Q: What does PBE give for ZrV (Cmmm) (remark: not the ground state)?
A: The total spin moment is 0.98 μB per formula unit.

Q: What does r2SCAN+rVV10 give for Cd4P2IBr (I-42m)?
A: The net magnetic moment is 0.00 μB per formula unit.

Q: What does r2SCAN give for Lu2W3O12 (R32)?
A: The net moment m per formula unit is 0.00 Bohr magnetons.

Task: estimate the PBE result for CoFe (Cmmm).
Answer: net moment per formula unit 4.23 μB

Q: What does r2SCAN give for Na4SiO4 (P-1)?
A: The total magnetic moment per formula unit is 0.00 μB.

Task: estimate the PBE result for Gd5Mn2O12 (C2/m).
Answer: total magnetic moment 26.00 μB per formula unit

Q: What does PBE give for Sm2Ni3Ge (R-3m) (remark: 4f moments left out)?
A: The total spin moment is 0.00 μB per formula unit.

Q: What does r2SCAN+U give for Rb2MnBr4 (I4/mmm)?
A: The net moment m per formula unit is 0.00 Bohr magnetons.

Task: estimate the HSE06 result for Sc2IrCo (Fm-3m).
Answer: magnetic moment per formula unit 0.39 μB

Task: estimate the HSE06 result for Al2TeO6 (P-31m).
Answer: net magnetic moment 0.00 μB per formula unit

Task: estimate the r2SCAN result for Sm3BiO6 (R-3) (remark: 4f moments left out).
Answer: magnetic moment 0.00 μB/formula unit

Q: What does r2SCAN+U give for Ba6Co11Ga2O26 (P-3m1)?
A: The magnetic moment per formula unit is 7.00 μB.